## ZrRh6Zn5 in Cmmm
DFT-r2SCAN results
elastic constant (C11): 307 GPa
elastic constant (C12): 111 GPa
elastic constant (C13): 156 GPa
elastic constant (C22): 313 GPa
elastic constant (C23): 155 GPa
elastic constant (C33): 269 GPa

## orthorhombic SnAg<sub>2</sub>Se<sub>2</sub>S in Cmc2<sub>1</sub>
r2SCAN+rVV10 and r2SCAN results
elastic constant (C11): 49.7 GPa
elastic constant (C12): 43.0 GPa
elastic constant (C13): 36.2 GPa
elastic constant (C22): 70.6 GPa
elastic constant (C23): 42.2 GPa
elastic constant (C33): 80.1 GPa

## Cu3Si in Pm-3m
DFT-r2SCAN results
elastic constant (C11): 224 GPa
elastic constant (C12): 134 GPa
elastic constant (C44): 86.4 GPa

## orthorhombic NpNa<sub>2</sub>CsO<sub>5</sub> in Immm
DFT-r2SCAN results
remark: elastically unstable
elastic constant (C44): -12.8 GPa
elastic constant (C55): 33.5 GPa
elastic constant (C66): 29.0 GPa

## hexagonal MnErO<sub>3</sub> in P6<sub>3</sub>cm
r2SCAN+U results
elastic constant (C11): 240 GPa
elastic constant (C12): 121 GPa
elastic constant (C13): 132 GPa
elastic constant (C33): 346 GPa
elastic constant (C44): 105 GPa

## tetragonal TiAg<sub>2</sub>Cs<sub>2</sub>S<sub>4</sub> in P4<sub>2</sub>/mcm
r2SCAN+rVV10 results
elastic constant (C11): 62.6 GPa
elastic constant (C12): 16.2 GPa
elastic constant (C13): 19.1 GPa
elastic constant (C33): 42.4 GPa
elastic constant (C44): 14.5 GPa
elastic constant (C66): 15.2 GPa

## tetragonal SnNb<sub>2</sub>Ta in P4<sub>2</sub>/mmc
DFT-r2SCAN results
elastic constant (C11): 291 GPa
elastic constant (C12): 133 GPa
elastic constant (C13): 112 GPa
elastic constant (C33): 310 GPa
elastic constant (C44): 34.6 GPa
elastic constant (C66): 25.9 GPa

## orthorhombic Cu<sub>2</sub>CaO<sub>4</sub> in Pmna
DFT-r2SCAN results
elastic constant (C11): 285 GPa
elastic constant (C12): 54.1 GPa
elastic constant (C13): 55.1 GPa
elastic constant (C22): 89.6 GPa
elastic constant (C23): 71.3 GPa
elastic constant (C33): 143 GPa

## monoclinic Au<sub>2</sub>P<sub>2</sub>S<sub>6</sub> in C2/m
r2SCAN+rVV10 results
elastic constant (C11): 55.9 GPa
elastic constant (C12): 21.4 GPa
elastic constant (C13): 6.6 GPa
elastic constant (C22): 129 GPa
elastic constant (C23): 15.9 GPa
elastic constant (C33): 30.2 GPa

## triclinic C<sub>13</sub>H<sub>18</sub>Cl<sub>2</sub>FeN<sub>4</sub>O in P1
r2SCAN+rVV10 results
elastic constant (C44): 6.3 GPa
elastic constant (C55): 6.8 GPa
elastic constant (C66): 8.1 GPa
elastic constant (C14): -1.0 GPa
elastic constant (C15): 1.1 GPa
elastic constant (C16): 0.6 GPa

## YRhGa2 in Cmcm
DFT-r2SCAN results
elastic constant (C11): 196 GPa
elastic constant (C12): 87.7 GPa
elastic constant (C13): 109 GPa
elastic constant (C22): 141 GPa
elastic constant (C23): 67.9 GPa
elastic constant (C33): 133 GPa

## rhombohedral NbScC<sub>2</sub> in R-3m
DFT-r2SCAN results
elastic constant (C11): 476 GPa
elastic constant (C12): 115 GPa
elastic constant (C13): 120 GPa
elastic constant (C33): 447 GPa
elastic constant (C44): 176 GPa
elastic constant (C14): 14.4 GPa

## monoclinic GeAsP in P2<sub>1</sub>
r2SCAN+rVV10 results
elastic constant (C44): 28.0 GPa
elastic constant (C55): 26.6 GPa
elastic constant (C66): 62.1 GPa
elastic constant (C15): -0.4 GPa
elastic constant (C25): 0.5 GPa
elastic constant (C35): 0.9 GPa

## triclinic C<sub>12</sub>H<sub>16</sub>FNO<sub>4</sub> in P-1
r2SCAN+rVV10 results
elastic constant (C44): 7.1 GPa
elastic constant (C55): 12.0 GPa
elastic constant (C66): 6.6 GPa
elastic constant (C14): -0.2 GPa
elastic constant (C15): -5.5 GPa
elastic constant (C16): -4.9 GPa

## tetragonal Y<sub>2</sub>AsSe in P4/mmm
DFT-r2SCAN results
elastic constant (C11): 152 GPa
elastic constant (C12): 74.6 GPa
elastic constant (C13): 24.4 GPa
elastic constant (C33): 207 GPa
elastic constant (C44): 39.0 GPa
elastic constant (C66): 89.1 GPa

## monoclinic MnCa<sub>5</sub>Se<sub>6</sub> in C2/m
r2SCAN+rVV10 results
elastic constant (C11): 103 GPa
elastic constant (C12): 30.2 GPa
elastic constant (C13): 36.3 GPa
elastic constant (C22): 103 GPa
elastic constant (C23): 36.0 GPa
elastic constant (C33): 97.3 GPa